{"formula": "Pt2AlCrO8", "sg": "Immm", "case": "at 300 K", "xc": "r²SCAN", "remark": "metallic, and in good metals electrons carry most of the heat; the lattice part leaves out scattering by electrons, so may be too high", "lattice contribution to the thermal conductivity along a within one grain of size 100 nm [W/(m·K)]": 36, "b-axis κ_ph within one 100 nm crystallite [W/(m·K)]": 18, "grain-interior phonon thermal conductivity parallel to c at 100 nm grain size [W/(m·K)]": 13}
{"formula": "CuIn3P2Te2", "sg": "P-4m2", "case": "at 600 K", "xc": "r2SCAN+rVV10", "lattice contribution to the thermal conductivity along a within one grain of size 100 nm [W/(m·K)]": 3.1, "b-axis κ_ph within one 100 nm crystallite [W/(m·K)]": 3.1, "grain-interior phonon thermal conductivity parallel to c at 100 nm grain size [W/(m·K)]": 1.7}
{"formula": "NbOI2", "sg": "C2", "case": "at 600 K", "xc": "r2SCAN+rVV10", "lattice contribution to the thermal conductivity along a within one grain of size 100 nm [W/(m·K)]": 0.58, "b-axis κ_ph within one 100 nm crystallite [W/(m·K)]": 7.8, "grain-interior phonon thermal conductivity parallel to c at 100 nm grain size [W/(m·K)]": 3.8}
{"formula": "triclinic ZnInAlTe2Se2", "sg": "P1", "case": "temp. 600 K", "xc": "r2SCAN+rVV10", "lattice contribution to the thermal conductivity along a within one grain of size 100 nm [W/(m·K)]": 1.6, "b-axis κ_ph within one 100 nm crystallite [W/(m·K)]": 1.8, "grain-interior phonon thermal conductivity parallel to c at 100 nm grain size [W/(m·K)]": 1.7}
{"formula": "rhombohedral Ba3Pt2O9", "sg": "R-3c", "case": "temp. 300 K", "xc": "r²SCAN", "remark": "metallic, and in good metals electrons carry most of the heat; the lattice part leaves out scattering by electrons, so may be too high", "lattice contribution to the thermal conductivity along a within one grain of size 100 nm [W/(m·K)]": 1.7, "b-axis κ_ph within one 100 nm crystallite [W/(m·K)]": 1.7, "grain-interior phonon thermal conductivity parallel to c at 100 nm grain size [W/(m·K)]": 1.8}
{"formula": "orthorhombic Mg2GeO4", "sg": "Pnma", "case": "temp. 600 K", "xc": "r²SCAN", "lattice contribution to the thermal conductivity along a within one grain of size 100 nm [W/(m·K)]": 2.2, "b-axis κ_ph within one 100 nm crystallite [W/(m·K)]": 3.9, "grain-interior phonon thermal conductivity parallel to c at 100 nm grain size [W/(m·K)]": 3.9}
{"formula": "monoclinic LaY3Se6", "sg": "P21/m", "case": "temp. 300 K", "xc": "r2SCAN+rVV10", "lattice contribution to the thermal conductivity along a within one grain of size 100 nm [W/(m·K)]": 1.4, "b-axis κ_ph within one 100 nm crystallite [W/(m·K)]": 2.7, "grain-interior phonon thermal conductivity parallel to c at 100 nm grain size [W/(m·K)]": 1.7}
{"formula": "monoclinic Li3Gd(BO3)2", "sg": "P21/c", "case": "temp. 600 K", "xc": "r²SCAN", "lattice contribution to the thermal conductivity along a within one grain of size 100 nm [W/(m·K)]": 1.9, "b-axis κ_ph within one 100 nm crystallite [W/(m·K)]": 1.5, "grain-interior phonon thermal conductivity parallel to c at 100 nm grain size [W/(m·K)]": 1.6}
{"formula": "triclinic Hf2MoO6", "sg": "P-1", "case": "temp. 600 K", "xc": "r2SCAN+U", "lattice contribution to the thermal conductivity along a within one grain of size 100 nm [W/(m·K)]": 8.3, "b-axis κ_ph within one 100 nm crystallite [W/(m·K)]": 5.0, "grain-interior phonon thermal conductivity parallel to c at 100 nm grain size [W/(m·K)]": 5.6}